Simulation summary

r2SCAN run on HfTaFe [I4mm] finished: 5d-projected electron count per Hf site in the occupied bands = 3.2, occupied Hf 5d band center relative to the Fermi level = -2.00 eV, 5d-projected electron count per Ta site in the occupied bands = 4.0, occupied Ta 5d band center relative to the Fermi level = -2.12 eV, 3d-projected electron count per Fe site in the occupied bands = 6.9, occupied Fe 3d band center relative to the Fermi level = -1.86 eV
r2SCAN run on orthorhombic TmAsSe [Pnma, orthorhombic] finished: Fermi-level density of states = 0.009 per eV per atom
r2SCAN run on hexagonal LaIrIn intermetallic [P-62m, hexagonal] finished: ρλ along the worst axis = 23.6 ×10⁻¹⁶ Ω m²
r2SCAN with HSE06 band edges run on chalcopyrite MgSiAs2, V_Si defect, at the allowed chemical potentials that minimize its formation energy (remark: further charges may be stable) finished: formation energy for EF in the middle of the band gap = 2.40 eV
r2SCAN+rVV10 run on trigonal CsNaPtBr6 (cesium sodium platinum bromide) [P312, trigonal] finished: distance between the nearest platinum and bromine atoms = 2.48 angstrom, distance between the nearest sodium and bromine atoms = 2.89 angstrom, distance between the nearest cesium and bromine atoms = 3.55 angstrom
r2SCAN run on La2Ag3AuZn4 [P-4m2] finished: spectral extent of optical hyperbolicity = 0.00 eV, average interband contribution to Im(ε) in the 800–2500 nm range = 47
r2SCAN+rVV10 with HSE06 band edges run on HfI4 [C2/c], Nb on Hf's site (remark: further charges may be stable) finished: PL band width W(300 K) for electron capture by the +1 state = 0.24 eV
PBEsol run on monoclinic Cs2Te5 (cesium telluride) [C2/m, monoclinic] finished: atomic volume = 40.3 Å3/atom